{"compound": "Li3CmAs2", "space_group": "P-3m1", "method": "r2SCAN meta-GGA", "mean Bader charge (Li) [e]": 0.86, "mean Bader charge (Cm) [e]": 1.58, "mean Bader charge (As) [e]": -2.07}